{"compound": "tetragonal K₂AuBr₄", "space_group": "P4/mmm", "method": "MACE-MPA-0 (machine-learned potential)", "C44 [GPa]": 4.67, "polycrystalline Poisson's ratio ν (Hill average)": 0.283, "longitudinal sound velocity v_l (polycrystalline) [km s⁻¹]": 2.109, "polycrystalline transverse sound velocity [km s⁻¹]": 1.160, "Debye characteristic temperature from elastic data [K]": 115.7}
{"compound": "rhombohedral TlUF₆", "space_group": "R-3", "method": "HISS", "remark": "doubtful", "C44 [GPa]": 3.54, "polycrystalline Poisson's ratio ν (Hill average)": 0.260, "longitudinal sound velocity v_l (polycrystalline) [km s⁻¹]": 1.615, "polycrystalline transverse sound velocity [km s⁻¹]": 0.919, "Debye characteristic temperature from elastic data [K]": 113.9}
{"compound": "hexagonal AgZrPd₂", "space_group": "P6₃/mmc", "method": "PET-OMAD-S (machine-learned potential)", "C44 [GPa]": 20.98, "polycrystalline Poisson's ratio ν (Hill average)": 0.401, "longitudinal sound velocity v_l (polycrystalline) [km s⁻¹]": 4.467, "polycrystalline transverse sound velocity [km s⁻¹]": 1.815, "Debye characteristic temperature from elastic data [K]": 235.7}
{"compound": "cubic MgTaRu₂", "space_group": "Fm-3m", "method": "PBEsol", "C44 [GPa]": 98.96, "polycrystalline Poisson's ratio ν (Hill average)": 0.304, "longitudinal sound velocity v_l (polycrystalline) [km s⁻¹]": 5.530, "polycrystalline transverse sound velocity [km s⁻¹]": 2.936, "Debye characteristic temperature from elastic data [K]": 397.3}
{"compound": "rhombohedral Sr₂La₂CoTe₂O₁₂", "space_group": "R-3", "method": "MACE-MPA-0 (machine-learned potential)", "C44 [GPa]": 39.65, "maximum zone-centre vibrational frequency of the computational cell [cm^-1]": 664.9, "polycrystalline Poisson's ratio ν (Hill average)": 0.305, "longitudinal sound velocity v_l (polycrystalline) [km s⁻¹]": 5.091, "polycrystalline transverse sound velocity [km s⁻¹]": 2.698, "Debye characteristic temperature from elastic data [K]": 377.1}
{"compound": "rhombohedral CaZnCdWO₆", "space_group": "R3", "method": "MACE-MPA-0 (machine-learned potential)", "C44 [GPa]": 44.26, "polycrystalline Poisson's ratio ν (Hill average)": 0.310, "longitudinal sound velocity v_l (polycrystalline) [km s⁻¹]": 5.270, "polycrystalline transverse sound velocity [km s⁻¹]": 2.765, "Debye characteristic temperature from elastic data [K]": 389.4}
{"compound": "tetragonal AlW₄Mo₅", "space_group": "P4/mmm", "method": "PET-OMAD-S (machine-learned potential)", "C44 [GPa]": 94.15, "polycrystalline Poisson's ratio ν (Hill average)": 0.330, "longitudinal sound velocity v_l (polycrystalline) [km s⁻¹]": 5.301, "polycrystalline transverse sound velocity [km s⁻¹]": 2.672, "Debye characteristic temperature from elastic data [K]": 358.6}
{"compound": "tetragonal FePt₁₂In₃", "space_group": "P4/mmm", "method": "MACE-MPA-0 (machine-learned potential)", "C44 [GPa]": 80.48, "polycrystalline Poisson's ratio ν (Hill average)": 0.354, "longitudinal sound velocity v_l (polycrystalline) [km s⁻¹]": 4.022, "polycrystalline transverse sound velocity [km s⁻¹]": 1.912, "Debye characteristic temperature from elastic data [K]": 252.8}